DFT results

According to r²SCAN, Hf2N2Se (P-3m1) has a mean on site force constant (Hf) of 296 N/m, a mean on site force constant (N) of 261 N/m and a mean on site force constant (Se) of 109 N/m.
According to r²SCAN+rVV10, CuVO4 (Imma) has a mean on site force constant (Cu) of 397 N/m, a mean on site force constant (V) of 526 N/m and a mean on site force constant (O) of 254 N/m.